DFT results

HSE06 predicts that ZnCa2N2 (I4/mmm) (remark: or more) has an effective mass m* of electrons along the axis of largest mass from the HSE06 hybrid functional of 50 m_0 and a HSE06 minimum direct CB1–CB2 splitting near the CBM of 3.00 eV.